Simulation summary

- Mg3IrBi [Pmma]: r2SCAN electric field gradient V_zz at Bi 48.2 ×10²¹ V/m², Bi-site field-gradient asymmetry parameter 0.17, Bi quadrupolar coupling constant C_Q (absolute value) 492 MHz, highest zero-field quadrupole resonance frequency of the Bi nuclei 81.8 MHz
- (105) SrZnBi2 surface [I4/mmm]: r2SCAN work function φ 3.67 eV
- YbTiSbO6 [P312]: r2SCAN ΔE_f -2.70 eV/atom
- BaPbW2O6 [Fm-3m]: r2SCAN+rVV10 ΔE_f -2.17 eV/atom
- Ba2ScO3 [Immm], -0.75% uniaxial strain along [001]: PBEsol volume per atom 17.9 A^3/atom
- HfTeSe [P3m1]: r2SCAN+rVV10 ω_p 0.30 eV, root mean square (RMS) electron velocity on the Fermi surface 2.26 ×10⁵ m/s, lowest plasma frequency ω_p 0.12 eV, maximum plasma frequency 0.36 eV
- KLuS2 [R-3m], hole carriers: HSE06 + SOC max. power factor/τ (T = 300 K) 7.1 ×10¹⁰ W/(m K² s), max. power factor/τ (T = 600 K) 20 ×10¹⁰ W/(m K² s), max. power factor/τ (T = 900 K) 34 ×10¹⁰ W/(m K² s)
- Rb4InU3O12 [I4/mmm]: r2SCAN+U spontaneous magnetization 0.037 T
- C10H8N6 [P21/c], +2.25% shear strain between [100] and [010]: HSE06+D3 theoretical minimum direct band gap 4.309 eV, energy relative to the unstrained structure 0.104 meV atom⁻¹, shearing stress 0.145 GPa
- Hf(SeO3)2 [P21/c], electrons: HSE06 + SOC max. power factor/τ (T = 300 K) 8.2 ×10¹⁰ W/(m K² s), max. power factor/τ (T = 600 K) 24 ×10¹⁰ W/(m K² s), max. power factor/τ (T = 900 K) 33 ×10¹⁰ W/(m K² s)
- SnSbTe2 [P4/mmm]: r2SCAN+rVV10 nearest-neighbour Sb–Te distance 3.15 Å, nearest-neighbour Sn–Te distance 3.15 Å
- CaHf2Ir2 [I4/mmm]: HISS volume per atom 21.9 A^3/atom
- 1L WSi2N4/Cr (110): r2SCAN+rVV10 unrelaxed interfacial cleavage energy 0.929 J m⁻², vertical distance between the monolayer and the surface 2.20 Å, work function Φ of the contact 5.06 eV, E_vac(with sheet) − E_vac(without sheet) -1.75 eV
- ScPdGa3 [Pm-3m]: r2SCAN reflectance at a wavelength of 450 nm 54 %, reflectance at a wavelength of 550 nm 52 %, reflectance at a wavelength of 633 nm 54 %, reflectance at a wavelength of 650 nm 54 %
- Th3P4-type U3Sb4: r2SCAN+rVV10 Fermi-level DOS projected onto U 6d orbitals (per eV per U atom) 0.26, Fermi-level DOS projected onto U 5f orbitals (per eV per U atom) 0.91, Fermi-level DOS projected onto Sb 5s orbitals (per eV per Sb atom) 0.010, Fermi-level DOS projected onto Sb 5p orbitals (per eV per Sb atom) 0.23
- MgLaYAg [P4mm], (110) surface, 10.6 Å film: r2SCAN surface energy per unit area 0.95 J m⁻²
- sanmartinite (ZnWO4), P-for-Zn substitution (P_Zn), sublattice concentration 1/8: r2SCAN net spin magnetic moment per cell 1 Bohr magnetons
- Ti3Ge [I-4], isolated P impurity: r2SCAN (remark: it replaces Ge; with a chemical potential of -2.01 eV for the replaced atom) heat of solution ΔH_sol from the pure element -3.65 eV
- RaZrO3 [Pm-3m]: r2SCAN electron effective mass for density of states calculations 1.8 m₀, conduction band effective density of states N_c at 300 K 6e+19 cm^-3, energy offset of the second conduction band from the first 0.00 eV, hole mass 2.2 m₀, hole density-of-states effective mass 9.6 m₀, 300 K effective density of valence-band states N_V 7.4e+20 cm^-3
- In4GeS3 [I4/mmm], temperature: 300 K: r2SCAN phonon frequency below which 50% of the heat is carried for a grain size of 100 nm 64 cm⁻¹, phonon frequency below which 90% of the heat is carried for a grain size of 100 nm 142 cm⁻¹
- Hf6CN5 [C2/m]: r2SCAN volume per atom 11.8 A^3/atom
- Cs2K4Cu2O5 [C2]: r2SCAN+U magnetic moment per atom 0.00 μB/atom
- Cu13Zn3 [P-6m2], Ga substituting for Zn (site 1 of 2), 1 in 9: r2SCAN D(E) averaged from about 0.4 eV below to about 0.4 eV above E_F 0.277 states/eV per atom
- Sr2LaF8 [Immm]: r2SCAN average atomic basin volume of strontium from Bader analysis 15.7 Å^3, average atomic basin volume of lanthanum from Bader analysis 17.2 Å^3, average atomic basin volume of fluorine from Bader analysis 13.0 Å^3